DFT results

rhombohedral CrB₂ (chromium diboride) [No. 166] | r2SCAN | formation energy: -0.34 eV per atom [experimental value: CrB2 (C32, hexagonal, P6/mmm): formation enthalpy = -31 kcal/mol]
Cu2ZnGaTe4 [I-42m] | r2SCAN+rVV10 | formation energy: -0.30 eV per atom
monoclinic In₅Al [No. 12] | HSE06 (remark: doubtful: it relaxed to a cell whose proportions differ from the given one's by over 8%) | formation energy: 0.08 eV per atom
cubic PbPo (lead polonide) [No. 225] | r2SCAN | formation energy: -0.36 eV per atom
TiMnAuP [Pmm2] | r2SCAN+rVV10 | formation energy: -0.79 eV per atom
monoclinic Y₈Si [No. 14] | r2SCAN | formation energy: -0.20 eV per atom
monoclinic Na₃Ca₂US₆ [No. 12] | r2SCAN | formation energy: -1.91 eV per atom
monoclinic HfTaSnSe₆ [No. 8] | MS2 (remark: doubtful: it includes the strain energy of another functional's geometry) | formation energy: -0.82 eV per atom